Formula & Symmetry & Functional & Result \\
\hline
Zr3Ti3GeSi2 & P-62m & PET-MAD-S 1.6 (machine-learned potential) & unit cell volume (9 atoms) 161.7 Å³ \\
Bi2O3 & P-421c & r2SCAN+rVV10 & unit cell volume 334.4 Å³; number of formula units Z 4 \\
W3NiB3 & Cmcm & r²SCAN & cell volume V (28 atoms) 287.6 Å³ \\
BaGeF6 & R-3m & r²SCAN & conventional cell volume (hexagonal axes) 331.7 Å³; number of atoms in the cell 24 \\
Ho3CuGeS7 & P63, hexagonal & r²SCAN & cell volume 483.6 Å³; number of atoms in the cell 24 \\
TaBeB & P-62m, hexagonal & r²SCAN & conventional cell volume (9 atoms) 92.25 Å³ \\
La2Ga2O2Se3S & Pmc21, orthorhombic & r²SCAN & cell volume V (Z = 2) 400.6 Å³; volume per atom 20.03 Å³ \\
ordered Mo0.5W0.5S2 & P-6m2, hexagonal & PET-MAD-S 1.6+D3(BJ) (machine-learned potential) & cell volume V (6 atoms) 107.4 Å³ \\